moganite (SiO2) (C2/c)
functional: MACE-MPA-0 (machine-learned potential)
unit cell volume (Z = 12): 495.2 Å³

simple cubic Si
functional: PET-OMat-S (machine-learned potential)
volume of the conventional unit cell: 16.13 Å³
number of atoms in the cell: 1

monoclinic Al2GaIn2As5 (Cm)
functional: DFT-PBE
cell volume: 515.9 Å³
number of formula units Z: 2
volume per atom: 25.80 Å³

hexagonal GaLiO2 (P63/mmc)
functional: MACE-MPA-0 (machine-learned potential)
volume of the unit cell (8 atoms): 90.17 Å³
volume per atom: 11.27 Å³

monoclinic Al2S3 (C2/m)
functional: DFT (LDA)
unit cell volume (Z = 4): 363.3 Å³

tetragonal PdHfAg (P4/nmm)
functional: SevenNet-l3i5 (machine-learned potential)
unit-cell volume: 110.8 Å³
number of formula units Z: 2

orthorhombic BiAlNi6 (Pmm2)
functional: DFT (LDA)
unit-cell volume: 94.57 Å³
number of atoms in the cell: 8

orthorhombic Hg3Mg2S5 (Imm2)
functional: SevenNet-l3i5 (machine-learned potential)
volume of the unit cell: 509.8 Å³
number of formula units Z: 2
volume per atom: 25.49 Å³

orthorhombic AuRb3Br2 (Immm)
functional: DFT-r2SCAN
cell volume: 501.5 Å³
number of atoms in the cell: 12

SnSi4Ge5 (I-4)
functional: PET-OMat-S (machine-learned potential)
conventional cell volume: 465.1 Å³
number of atoms in the cell: 20

orthorhombic Ni3Lu2B6 (Cmmm)
functional: DFT-r2SCAN
cell volume: 221.1 Å³
number of atoms in the cell: 22
volume per atom: 10.05 Å³

rhombohedral Sn2ZrSe6 (R-3)
functional: DFT (LDA)
cell volume (hexagonal axes): 663.6 Å³
number of atoms in the cell: 27

CO2 (Pbcn)
functional: HSE06+D3
remark: doubtful: two programs disagree under rVV10
unit cell volume: 187.0 Å³
number of formula units Z: 4

cubic PaO2H (Fm-3m)
functional: DFT-r2SCAN
unit-cell volume (16 atoms): 157.9 Å³

monoclinic C16H8Br2N2O2 (P21/c)
functional: r2SCAN+D3(BJ)
conventional cell volume: 667.3 Å³
number of formula units Z: 2

orthorhombic LaMg2Ca (Immm)
functional: DFT-r2SCAN
unit cell volume (8 atoms): 251.6 Å³

tetragonal PtPdS2 (P-4m2)
functional: DFT-r2SCAN
cell volume: 150.2 Å³
number of formula units Z: 2

SrMg6Zn3 (P21/m)
functional: r2SCAN+rVV10
cell volume (Z = 2): 440.0 Å³
volume per atom: 22.00 Å³

Ba2As2Se5 (P21)
functional: DFT-r2SCAN
volume of the conventional unit cell: 1084 Å³
number of formula units Z: 4

hexagonal TaInS2 (P-6m2)
functional: DFT-r2SCAN
volume of the unit cell: 83.84 Å³
number of formula units Z: 1

orthorhombic GaInB2Sb4 (Amm2)
functional: DFT-PBEsol
unit cell volume: 385.7 Å³
number of formula units Z: 2

VTaMnGe (F-43m)
functional: SOGGA
cell volume: 217.5 Å³
number of formula units Z: 4

orthorhombic NbAgCs2S4 (Fddd)
functional: r2SCAN+rVV10
unit cell volume (64 atoms): 2001 Å³

cubic In4Fe (Im-3m)
functional: DFT-HSE06
unit cell volume (10 atoms): 225.8 Å³